Simulation summary

crystal & space group & method & result \\
\hline
Ag3AlAu6 & P2_1/m & r2SCAN & volume of the unit cell (Z = 2) 343.6 Å³ \\
Ag2GeTe4Zn & I-4 & r²SCAN+rVV10 & volume of the unit cell 480.5 Å³; number of atoms in the cell 16 \\
CdTe2Zn & R3m & bond-order (force field) & volume of the unit cell (hexagonal axes) 368.1 Å³; number of atoms in the cell 12; volume per atom 30.67 Å³ \\
Fe2SiGe7As3P5 & P1 & PBEsol & volume of the unit cell 317.8 Å³; number of atoms in the cell 18 \\